{"formula": "C10H6Cl2O2", "sg": "P212121, No. 19", "xc": "r2SCAN+rVV10", "mean Bader basin volume (C) [Å³]": 9.7, "mean Bader basin volume (H) [Å³]": 4.9, "mean Bader basin volume (O) [Å³]": 15.3, "mean Bader basin volume (Cl) [Å³]": 27.6}
{"formula": "AuSbBr4", "sg": "C2/c", "xc": "r2SCAN+rVV10", "mean Bader basin volume (Au) [Å³]": 32.6, "mean Bader basin volume (Sb) [Å³]": 20.4, "mean Bader basin volume (Br) [Å³]": 35.8}
{"formula": "Fe2CoPtN", "sg": "P4/mmm", "xc": "r²SCAN", "mean Bader basin volume (Fe) [Å³]": 9.3, "mean Bader basin volume (Co) [Å³]": 9.7, "mean Bader basin volume (Pt) [Å³]": 19.8, "mean Bader basin volume (N) [Å³]": 8.3}
{"formula": "MnNiP6", "sg": "C2/m, No. 12", "xc": "r²SCAN", "mean Bader basin volume (Mn) [Å³]": 10.0, "mean Bader basin volume (Ni) [Å³]": 10.8, "mean Bader basin volume (P) [Å³]": 16.4}
{"formula": "KI2Br6", "sg": "C2/c, No. 15", "xc": "r2SCAN+rVV10", "mean Bader basin volume (K) [Å³]": 23.5, "mean Bader basin volume (I) [Å³]": 34.2, "mean Bader basin volume (Br) [Å³]": 38.1}
{"formula": "Sc6GeAs3P2", "sg": "C2/m", "xc": "r²SCAN", "mean Bader basin volume (Sc) [Å³]": 11.0, "mean Bader basin volume (Ge) [Å³]": 29.6, "mean Bader basin volume (As) [Å³]": 29.4, "mean Bader basin volume (P) [Å³]": 28.1}
{"formula": "MoSeS3Cl", "sg": "P-1, No. 2", "xc": "r2SCAN+rVV10", "mean Bader basin volume (Mo) [Å³]": 12.0, "mean Bader basin volume (Se) [Å³]": 23.6, "mean Bader basin volume (S) [Å³]": 23.3, "mean Bader basin volume (Cl) [Å³]": 28.5}
{"formula": "Cs2DyLuS4", "sg": "P-3m1, No. 164", "xc": "r2SCAN+rVV10", "mean Bader basin volume (Cs) [Å³]": 34.2, "mean Bader basin volume (Dy) [Å³]": 15.7, "mean Bader basin volume (Lu) [Å³]": 14.2, "mean Bader basin volume (S) [Å³]": 31.1}
{"formula": "Ti2Ir3Sn2", "sg": "R3m", "xc": "r²SCAN", "mean Bader basin volume (Ti) [Å³]": 10.1, "mean Bader basin volume (Ir) [Å³]": 22.0, "mean Bader basin volume (Sn) [Å³]": 17.7}
{"formula": "BiMgFeO5", "sg": "P21/c, No. 14", "xc": "r2SCAN+U", "mean Bader basin volume (Bi) [Å³]": 13.8, "mean Bader basin volume (Mg) [Å³]": 4.8, "mean Bader basin volume (Fe) [Å³]": 9.2, "mean Bader basin volume (O) [Å³]": 15.9}
{"formula": "Nb2MnRh9", "sg": "P4/mmm, No. 123", "xc": "r²SCAN", "mean Bader basin volume (Nb) [Å³]": 11.8, "mean Bader basin volume (Mn) [Å³]": 10.2, "mean Bader basin volume (Rh) [Å³]": 15.2}
{"formula": "lanthanum phosphate", "sg": "Cmcm, No. 63", "xc": "r²SCAN", "mean Bader basin volume (La) [Å³]": 18.3, "mean Bader basin volume (P) [Å³]": 2.8, "mean Bader basin volume (O) [Å³]": 15.7}
{"formula": "Sc2MnAlC", "sg": "P4/mmm", "xc": "r²SCAN", "mean Bader basin volume (Sc) [Å³]": 11.2, "mean Bader basin volume (Mn) [Å³]": 15.7, "mean Bader basin volume (Al) [Å³]": 27.9, "mean Bader basin volume (C) [Å³]": 14.4}
{"formula": "V12Ga3Sb", "sg": "Pmmm, No. 47", "xc": "r²SCAN", "mean Bader basin volume (V) [Å³]": 12.4, "mean Bader basin volume (Ga) [Å³]": 17.4, "mean Bader basin volume (Sb) [Å³]": 22.9}
{"formula": "NaUBr5", "sg": "C2/c, No. 15", "xc": "r2SCAN+U", "mean Bader basin volume (Na) [Å³]": 10.9, "mean Bader basin volume (U) [Å³]": 20.4, "mean Bader basin volume (Br) [Å³]": 42.9}
{"formula": "SrNiSi3", "sg": "I4mm, No. 107", "xc": "r²SCAN", "mean Bader basin volume (Sr) [Å³]": 16.5, "mean Bader basin volume (Ni) [Å³]": 15.6, "mean Bader basin volume (Si) [Å³]": 17.7}